La1 O4 Pd3 in Pm-3n, no. 223; r2SCAN meta-GGA; reflectance at a wavelength of 450 nm: 35 %; reflectance at a wavelength of 550 nm: 32 %; reflectance at a wavelength of 633 nm: 30 %; reflectance at a wavelength of 650 nm: 29 %
Sc2W2BC2 in P1, +1.6% biaxial strain in the (001) plane; GGA-PBEsol; V/N: 13 Å³/atom
Br7 In1 Mg2 Rb2 in I4/mmm, no. 139; r²SCAN+rVV10; absolute value of eQV_zz/h at the magnesium nucleus: 1.42 MHz; highest ν_NQR(Mg): 0.425 MHz; V_zz at the In nucleus: 0.22 ×10²¹ V/m²; η_Q(In): 0.00; absolute value of eQV_zz/h at the indium nucleus: 4.01 MHz; highest ν_NQR(In): 0.669 MHz
Hf3 Mg1 N1 in Cmcm, no. 63; r2SCAN meta-GGA (remark: metallic, and in good metals electrons carry most of the heat); B/G: 1.57; v_l: 4.60 km/s; shear sound velocity: 2.70 km/s; average elastic wave velocity v_m: 3.00 km/s; T_Debye: 342 K; amorphous limit of the lattice thermal conductivity: 0.82 W m⁻¹ K⁻¹
Ca2 Pd9 Sr1 in R-3m, no. 166; r2SCAN meta-GGA; Sr-4d N(E_F) per eV per Sr atom: 0.19; Ca-3d N(E_F) per eV per Ca atom: 0.099; Pd-4d N(E_F) per eV per Pd atom: 0.86
Nb2MoS5Se in Cm; r²SCAN+D3(BJ); volumetric mass density: 4.990 g/cm^3; ⟨d_NN⟩: 2.447 Å; unit-cell edge length a: 17.13 Å; unit-cell parameter b: 3.299 Å; c-axis lattice parameter: 6.436 Å; lattice parameter β (conventional cell): 107.5 deg
Ag1 Ba1 S4 Ta1 in P2_1/m, no. 11; r²SCAN+rVV10; ∂E_g/∂p: -65.6 meV/GPa; computed volumetric deformation potential of the energy gap: 1.72 eV; computed dE_g^dir/d ln V: -0.12 eV; incompressibility K: 26.2 GPa
Ge1 Sb2 Se3 Y6 in C2/m, no. 12; r²SCAN+rVV10; interband contribution to ε_2 at 3 eV: 8.9; interband contribution to ε_2 at 5 eV: 8.4